* Pd$_{2}$AuSn$_{4}$ [R-3m]: vdW-DF-cx (remark: doubtful: it includes the strain energy of another functional's geometry) formation energy -0.4 eV/atom
* Bi$_{4}$SiSe$_{7}$ [P-3m1]: r2SCAN+rVV10 electron effective mass 0.22 m_e
* Suzuki phase Li$_{6}$MgBr$_{8}$: DFT (r2SCAN) gap slope with pressure 84.2 meV/GPa, calculated gap slope with log volume -2.09 eV, calculated least direct gap slope with log volume -2.09 eV, hydrostatic bulk modulus 24.8 GPa
* BaPd$_{3}$Sn$_{2}$ [P6mm], (10-10) surface plane, terminated by a half layer of BaPd over Sn: DFT (r2SCAN) work function 3.0 eV
* NiSn [P6$_{3}$/mmc]: DFT (r2SCAN) magnetic moment 0.0 μB/atom
* zinc monoselenide [P6$_{2}$22]: perturbation theory (r2SCAN) electronic permittivity, as AMSET was given it 8.3
* zirconium titanate [C2], -3% (001) biaxial strain: G0W0+BSE binding energy of the lowest direct exciton 0.441 eV, energy of the lowest bright exciton 3.917 eV, refractive index at 589 nm with excitons 2.377 [measured: ZrTiO4 (Pbcn): refractive index = 2.2 (film, at 500 nm)]
* TiW3N4 [Pm-3m]: DFT (r2SCAN) density 13.64 g/cm³, cohesive energy 6.28 eV/atom, states at Fermi level 0.58 per eV per atom
* Hf3ZrN [Pm-3m], neutral Hf vacancy, 35-atom cell, from the pure elements: DFT-PBEsol formation energy 3.8 eV
* cubic perovskite lanthanum gallium oxide: DFT (r2SCAN) static dielectric constant 90 [measured: LaGaO3 (orthorhombic, Pnma): static permittivity = 25 (at 1 MHz)]
* Zn$_{2}$AlO$_{2}$N [Cmc2$_{1}$], V$_{\mathrm{Zn}}$, μ$_{i}$ fixed by the host's decomposition phases: r2SCAN with HSE06 band edges formation energy with Fermi level at valence band top (charge -2) 8.65 eV
* Pd$_{4}$Cu$_{3}$Bi [P4/mmm]: DFT (r2SCAN) resistivity times mean free path along worst axis 18.0 ×10⁻¹⁶ Ω m²
* (101)-oriented As2TeSeS surface [P21/m, no. 11]: r2SCAN+rVV10 surface ionization energy 5.3 eV
* BaB$_{2}$S$_{4}$ [Cc]: DFT (r2SCAN) powder d 7.03 pm/V, largest d with pump and harmonic polarised alike 11.8 pm/V, Miller ratio 0.159 pm/V
* P2Te2O9 [Cc], Sn on Te's site, site 4a at 0.03 0.47 0.06: r2SCAN with HSE06 band edges (remark: further charges may be stable) zero phonon line (hole capture at charge -1) 3.21 eV, relaxation energy (hole capture at charge -1) 1.71 eV, mean phonon energy (hole capture at charge -1) 59 meV, lower bound on the Huang Rhys factor (hole capture at charge -1) 28.8, classical barrier to nonradiative capture (hole capture at charge -1) 0.33 eV, emission peak if radiative (hole capture at charge -1) 1.50 eV
* Ba$_{3}$Cu$_{2}$O$_{6}$ [I4/mmm]: DFT (r2SCAN) field gradient Vzz (Cu) 1.96 ×10²¹ V/m², field gradient's asymmetry (Cu) 0.13, quadrupole coupling size (Cu) 10.4 MHz, highest NQR line (Cu) 5.22 MHz
* Y$_{3}$Al$_{3}$Sn$_{2}$ [Cmcm]: DFT (r2SCAN) states at the Fermi level 0.49 per eV per atom
* Ti$_{3}$Au$_{4}$Al [I4/mmm], (100) surface plane, thickness t = 4.4 Å: PBEsol+SOC work function 4.4 eV
* Ag$_{2}$HgGeTe$_{2}$S$_{2}$ [Fmm2]: r2SCAN with spin–orbit coupling (remark: The undoped crystal's own electrons and holes change the coefficient by 10 μV/K or more up to 10¹⁹ per cm³ at 300 K, up to 10²⁰ at 600 K and up to 10²⁰ at 900 K, and the second set's often at heavier doping and lower temperature too. Those values, of which some even have their sign reversed, hang on the overlap, and on giving electrons and holes the same relaxation time. r2SCAN can close a real gap. HSE06 gives these bands a gap of 0.43 eV) undoped Seebeck coefficient (c, 300 K) -112 μV/K, undoped Seebeck coefficient (c, 600 K) -139 μV/K, undoped Seebeck coefficient (c, 900 K) -151 μV/K
* LiZn6Mo16TcO56 [P1], (010) surface: DFT (r2SCAN) (remark: may be polar) surface energy 0.2 J/m2
* double perovskite Sr$_{2}$InOsO$_{6}$, temp. 300 K: DFT (r2SCAN) frequency below which heat is carried in 100 nm grains (50%) 75 cm-1, frequency below which heat is carried in 100 nm grains (90%) 345 cm-1
* orthorhombic Ag$_{3}$Sn, +1.5% [010] uniaxial strain: PET-MAD-S 1.6 (machine-learned potential) (remark: without LO-TO splitting) highest zone-center phonon 151 cm-1
* ZrNb$_{2}$Te$_{6}$ [C2/m]: r2SCAN+rVV10 elastic constant (C11) 45.1 GPa, elastic constant (C12) 16.2 GPa, elastic constant (C13) 19.4 GPa, elastic constant (C22) 81.6 GPa, elastic constant (C23) 11.4 GPa, elastic constant (C33) 84.6 GPa
* V$_{3}$Mo$_{3}$Ru [P2$_{1}$/m]: DFT (r2SCAN) interband ε2 (3 eV) 27, interband ε2 (5 eV) 14
* WRu$_{3}$ [Pmmn]: DFT (r2SCAN) mean Bader charge (W) 0.86 e, mean Bader charge (Ru) -0.29 e
* SrPdSb [P-6m2]: r2SCAN+rVV10 field gradient Vzz (Sr) -2.00 ×10²¹ V/m², field gradient's asymmetry (Sr) 0.00, quadrupole coupling size (Sr) 14.8 MHz, highest NQR line (Sr) 2.46 MHz, field gradient Vzz (Pd) 8.42 ×10²¹ V/m², field gradient's asymmetry (Pd) 0.00
* CrSnNbO$_{6}$ [P4$_{2}$nm], elements: metals: DFT (r2SCAN) energy of the cheapest swap of two unlike atoms -0.05 eV
* MgAg$_{6}$Zn [P4/mmm]: DFT (r2SCAN) volume 17 Å³/atom
* β-ThNi$_{2}$P$_{2}$: DFT (r2SCAN) interband ε2 (0.5 eV) 47, interband ε2 (0.75 eV) 29, interband ε2 (1 eV) 22, interband ε2 (1.25 eV) 18, interband ε2 (1.5 eV) 20, interband ε2 (2 eV) 20
* In$_{5}$NP$_{4}$ [R3m]: SevenNet-0 (machine-learned potential) shear modulus (Hill average) 24.95 GPa, Young's modulus (Hill average) 65.98 GPa, elastic constant C11 99.85 GPa, elastic constant C12 48.60 GPa, elastic constant C13 39.13 GPa, elastic constant C33 104.3 GPa
* NbFeSi2 [Pbam]: DFT (r2SCAN) mean energy of a set of vacancies 1.47 eV
* ScTi [Amm2]: DFT (r2SCAN) magnetisation 0.003 T, spin polarisation at Fermi level -1 %